{"formula": "antipolar orthorhombic zirconium oxide", "case": "N_O defect, on the 8c site with fractional coordinates (0.0, 0.02, 0.74)", "xc": "r²SCAN with HSE06 band edges", "remark": "further charges may be stable", "spectral width of the emission at T = 300 K (e⁻ capture, initial q = 0) [eV]": 0.69}
{"formula": "Sr₂La₂CoW₂O₁₂", "sg": "R3̄m", "xc": "HSE06", "calculated E_gap [eV]": 2.93}
{"formula": "Nb₂CrFe₂Ru", "sg": "C2/m", "xc": "vdW-DF-C09", "magnetic moment per atom [μB/atom]": 0.17}
{"formula": "RbCaSbI₆", "sg": "P312", "xc": "HSE06", "min. optical phonon freq. at Γ (imag. as negative) [1/cm]": 17.87}
{"formula": "NbMoSi3C5", "sg": "P3m1", "xc": "PBEsol", "density [g cm⁻³]": 4.831, "⟨dNN⟩ [Å]": 1.927, "cell parameter a [Å]": 3.130, "cell parameter along the c axis [Å]": 13.50, "Mo-site bond length averaged over the 4 nearest neighbours [Å]": 2.006}
{"formula": "HfTiN", "sg": "P4/nmm", "xc": "HSE06", "min. optical phonon freq. at Γ (imag. as negative) [1/cm]": 132.9}
{"formula": "orthorhombic barium metagermanate", "xc": "r2SCAN", "root-mean-square displacement of oxygen atoms along a at 298 K [Å]": 0.108, "O rms displacement from equilibrium along b, ⟨u_b²⟩^(1/2), at 298 K [Å]": 0.119, "rms displacement of O along c at 298 K [Å]": 0.125}
{"formula": "Mo₃Rh₅", "sg": "Amm2", "xc": "r2SCAN", "perceptual lightness L*": 85, "CIE a*": 0.00, "CIELAB b*": 0.00, "CIELAB chroma": 0.00}
{"formula": "Nd3CuSiS7", "sg": "P63", "xc": "r2SCAN", "Kurtz–Perry effective second-harmonic generation coefficient dKP [pm/V]": 0.99, "maximum SHG coefficient d for parallel pump and harmonic polarizations [pm/V]": 2.06, "nonlinear optical Miller delta δM [pm/V]": 0.005}
{"formula": "antiperovskite Li₃SeH", "xc": "PBEsol", "calculated E_gap [eV]": 3.48}
{"formula": "Li2MgNiF6", "sg": "R3", "xc": "HSE06", "highest Ni on-site moment magnitude within atom-centered spheres [Bohr magnetons]": 1.76}
{"formula": "Mn2AlSi3B24", "sg": "Pmn21", "xc": "r2SCAN", "maximum local magnetic moment [Bohr magnetons]": 3.95, "net magnetization [T]": 0.00, "ferromagnetic stabilization energy relative to the lowest competing magnetic order [meV per magnetic atom]": -25}
{"formula": "KNaNbOF5", "sg": "P4/nmm", "xc": "r2SCAN", "elastic shear modulus [GPa]": 13.2, "tensile modulus [GPa]": 35.3, "Poisson's ratio": 0.33, "density [g cm⁻³]": 2.96, "K [GPa]": 34.8, "universal anisotropy index (5G_V/GR + KV/KR − 6)": 2.2}
{"formula": "TiV₂Ru₃", "sg": "P4/mmm", "case": "99Ru Mössbauer spectrum", "xc": "r2SCAN", "⟨δ⟩ relative to Ru metal [mm/s]": 0.06}
{"formula": "Cu₂ZnNiTe₄", "sg": "I4̄2m", "xc": "r²SCAN+rVV10", "density [g cm⁻³]": 6.31, "energy above the convex hull of competing phases [meV atom⁻¹]": 114, "E_coh per atom [eV per atom]": 3.24, "DOS at EF [per eV per atom]": 0.60}
{"formula": "NbRh₂Pt₆", "sg": "C2/m", "xc": "r2SCAN", "average Bader volume of Nb [Å^3]": 11.4, "average Bader volume of Rh [Å^3]": 14.1, "average Bader volume of Pt [Å^3]": 16.1}
{"formula": "α-NaFeO2-type SrHfN₂", "sg": "R3̄m", "xc": "r2SCAN", "energy above hull (E_hull) [meV atom⁻¹]": 17, "E_coh per atom [eV per atom]": 6.03, "density [g cm⁻³]": 8.56, "E_form (SOC) [eV per atom]": -1.596}
{"formula": "BeZn₄SSe₄", "sg": "R3m", "xc": "r2SCAN", "density [g cm⁻³]": 4.893, "⟨dNN⟩ [Å]": 2.349, "cell parameter a [Å]": 3.898, "cell parameter along the c axis [Å]": 47.86, "Zn-site bond length averaged over the 4 nearest neighbours [Å]": 2.409}
{"formula": "La3Sb2Te", "sg": "P-3m1", "case": "on the lattice of Y3Sb2Te", "xc": "PBEsol", "ρ × λ parallel to the c axis [10⁻¹⁶ Ω m²]": 23.25}
{"formula": "Mg₂AuAl₃", "sg": "P6₃/mmc", "xc": "r2SCAN", "ħω_p (intraband, unscreened) [eV]": 5.08, "minimum Drude plasma frequency over polarization directions [eV]": 3.79, "ħω of the lowest plasmon [eV]": 13.49, "plasmonic figure of merit −ε′/ε″ at 633 nm": 0.48, "total solar absorptance of an opaque surface [%]": 27, "visible light transmittance of a 10 nm film [%]": 13}
{"formula": "Sc₃InN (100) (Pm3̄m) on Ba₃SiO₅ (001) (I4/mcm)", "xc": "r²SCAN+rVV10", "remark": "this method failed a lab check: work of separation", "work of interfacial separation [J m-2]": 1.10}
{"formula": "melt-quenched amorphous SiTaYAlOx (Si:Ta:Y:Al = 67:17:10:6)", "xc": "a learned potential", "density [g cm⁻³]": 3.397, "number density (ρN) [atoms/nm³]": 66.643, "average cation CN": 4.439}
{"formula": "GaZrSbO₆", "sg": "P4₂nm", "xc": "r2SCAN", "high-frequency relative permittivity": 4.26, "ionic permittivity": 13.3, "index of refraction (n)": 2.07, "double refraction": 0.118, "below-gap reflectance": 0.121, "electronic polarizability [Å³ per formula unit]": 12.9}
{"formula": "rock-salt indium(II) telluride", "case": "uniaxially strained by -3% along [111]", "xc": "r2SCAN", "cell parameter a [Å]": 6.213, "density [g cm⁻³]": 6.722, "⟨dNN⟩ [Å]": 3.106, "d_min(In–first shell) [Å]": 3.106, "distance from In to its farthest first-shell neighbor [Å]": 3.106, "⟨ε⊥⟩ [%]": 1.085, "observed": "InTe (NaCl type, Fm-3m): a = 6.16 Å (made at high pressure and temperature); unstrained InTe (tetragonal, I4/mcm): density = 6.29 g/cm³"}
{"formula": "Fe₂NiP", "sg": "I4̄", "xc": "r2SCAN", "magnetic moment per atom [μB/atom]": 1.20}
{"formula": "TiRh₇", "sg": "Fm3̄m", "xc": "GFN1-xTB (tight binding)", "remark": "without LO-TO splitting", "maximum zone-center phonon frequency (no LO-TO splitting) [1/cm]": 227}
{"formula": "AgAu₃InGa", "sg": "P2₁/m", "xc": "r2SCAN", "perceptual lightness L*": 89, "CIE a*": 1, "CIELAB b*": 4, "CIELAB chroma": 4}
{"formula": "Li₂InGaO₄", "sg": "I4̄", "xc": "r2SCAN", "electron effective mass m* [mₑ]": 0.38}
{"formula": "LaSc2Ag", "sg": "P4/mmm", "xc": "r2SCAN", "logarithmic volume derivative of the magnetic moment": 0.35, "K [GPa]": 49.9}
{"formula": "YAuTe₂", "sg": "Ima2", "xc": "r²SCAN+rVV10", "elastic constant C44 [GPa]": 17.8, "elastic constant C55 [GPa]": 22.0, "elastic constant C66 [GPa]": 53.3}
{"formula": "Mg₁₁V₅O₁₆", "sg": "P4/mmm", "xc": "r²SCAN+U", "elastic shear modulus [GPa]": 118, "tensile modulus [GPa]": 288}
{"formula": "RbCoVF6", "sg": "C2/c", "xc": "r²SCAN+U", "unsigned quadrupole coupling constant (QCC) of Co [MHz]": 95.5, "highest nuclear quadrupole resonance frequency of cobalt [MHz]": 20.0, "Vzz(V) [×10²¹ V/m²]": -8.09, "asymmetry parameter η of the V EFG tensor": 0.32, "unsigned quadrupole coupling constant (QCC) of V [MHz]": 10.2, "highest nuclear quadrupole resonance frequency of vanadium [MHz]": 2.16}